With r2SCAN+rVV10, we obtain for RbAuUSeS2 (#63) a field gradient Vzz (S) of 9.55 ×10²¹ V/m², a field gradient's asymmetry (S) of 0.02, a quadrupole coupling size (S) of 16.0 MHz and a highest NQR line (S) of 8.01 MHz.
With r²SCAN, we obtain for the Nd-Cu-Cd compound Nd2Cu2Cd (#127) a field gradient Vzz (Cu) of 4.38 ×10²¹ V/m², a field gradient's asymmetry (Cu) of 0.33, a quadrupole coupling size (Cu) of 23.3 MHz, a highest NQR line (Cu) of 11.9 MHz, a field gradient Vzz (Cd) of 6.81 ×10²¹ V/m² and a field gradient's asymmetry (Cd) of 0.00.
With r²SCAN, we obtain for the Cs-Au-Tl compound CsAuTl (#14) a field gradient Vzz (Cs) of 2.65 ×10²¹ V/m², a field gradient's asymmetry (Cs) of 0.35, a quadrupole coupling size (Cs) of 0.219 MHz, a highest NQR line (Cs) of 0.046 MHz, a field gradient Vzz (Tl) of -17.0 ×10²¹ V/m² and a field gradient's asymmetry (Tl) of 0.84.
Calculations on wolframite-type MnMoO4 with r2SCAN+U yield a field gradient Vzz (Mn) of 2.05 ×10²¹ V/m², a field gradient's asymmetry (Mn) of 0.73, a quadrupole coupling size (Mn) of 16.4 MHz, a highest NQR line (Mn) of 4.52 MHz, a field gradient Vzz (Mo) of 8.58 ×10²¹ V/m² and a field gradient's asymmetry (Mo) of 0.95.
Calculations on the V-Mo-Fe compound V15MoFe4 (#123) with r²SCAN yield a field gradient Vzz (Mo) of 5.65 ×10²¹ V/m², a field gradient's asymmetry (Mo) of 0.00, a quadrupole coupling size (Mo) of 3.01 MHz and a highest NQR line (Mo) of 0.902 MHz.
Calculations on Sr2P4O12·6H2O (#2) with r²SCAN yield a field gradient Vzz (Sr) of 2.60 ×10²¹ V/m², a field gradient's asymmetry (Sr) of 0.11, a quadrupole coupling size (Sr) of 19.2 MHz and a highest NQR line (Sr) of 3.19 MHz.
With r²SCAN, we obtain for thallium zinc aluminum fluoride (TlZnAlF6) (#74) a field gradient Vzz (Al) of 1.23 ×10²¹ V/m², a field gradient's asymmetry (Al) of 0.05, a quadrupole coupling size (Al) of 4.37 MHz and a highest NQR line (Al) of 1.31 MHz.
With r2SCAN+rVV10, we obtain for cesium thallium mercury selenide (Cs2Tl2HgSe4) (#2) a field gradient Vzz (Cs) of -4.49 ×10²¹ V/m², a field gradient's asymmetry (Cs) of 0.20, a quadrupole coupling size (Cs) of 0.372 MHz, a highest NQR line (Cs) of 0.079 MHz, a field gradient Vzz (Tl) of -19.3 ×10²¹ V/m² and a field gradient's asymmetry (Tl) of 0.82.